* LiCu₃S₂ [Ibam]: DFT-r2SCAN formation energy -0.5 eV per atom
* Ag2Cu2TeO6, (010) film, about 9 Å thick (on the ordered crystal's own axes): BEEF-vdW (remark: not the ground state) density of states within about 0.2 eV of the Fermi level 0.310 states/eV per atom, spin polarisation near the Fermi level -70.03 %, largest spin moment on one atom 0.576 μB